{"compound": "LaRhCu2", "space_group": "Pmmn, No. 59", "method": "DFT-r2SCAN", "energy above the convex hull [meV per atom]": 99, "cohesive energy Ec [eV atom⁻¹]": 4.63, "D(EF) [per eV per atom]": 0.43, "unenhanced Sommerfeld coefficient γ [mJ/(mol K²)]": 4.08, "D_calc [g/cm^3]": 8.60}
{"compound": "amorphous C48H27Si25 at 2.115 g/cm³", "method": "r²SCAN+rVV10", "remark": "a learned potential made the glass", "vibrational entropy S_vib at 300 K [k_B per atom]": 0.957, "zero-point vibrational energy [meV per atom]": 164}
{"compound": "V6PdSi", "space_group": "Pm-3", "method": "DFT-r2SCAN", "lowest zone-centre optic mode frequency (negative when imaginary) [cm⁻¹]": 97.54, "mean linear thermal expansivity at 300 K [10⁻⁶/K]": 7.621, "overall Grueneisen parameter (T = 300 K)": 1.620, "isobaric heat capacity at 300 K [J/(mol K)]": 191.68, "entropy S at T = 298.15 K [J/(mol K)]": 220.16}
{"compound": "TaV2N3", "space_group": "P4/mmm, No. 123", "system": "on the lattice of TaNb2N3", "method": "PBEsol+DMFT", "Sommerfeld constant [mJ/(mol K²)]": 24.426}